DFT results

With r2SCAN with spin-orbit coupling, we obtain for trigonal AsSeS (P3121) a VBM spin splitting (r2SCAN) of 5 meV, a conduction-band-edge spin splitting calculated with r²SCAN of 20 meV, an α_R (CBM, r2SCAN) of 0.14 eV Å, a uniaxial spin fraction at the CB edge (r2SCAN) of 39 % and an overall single-axis fraction of the CBM spin texture (r2SCAN) of 39 %.
With r2SCAN with spin-orbit coupling, we obtain for TlPt2Se3 (P63mc) a VBM spin splitting (r2SCAN) of 1 meV, a conduction-band-edge spin splitting calculated with r²SCAN of 12 meV and a valley splitting energy at the top of the valence band with the r2SCAN meta-GGA of 0.000 meV.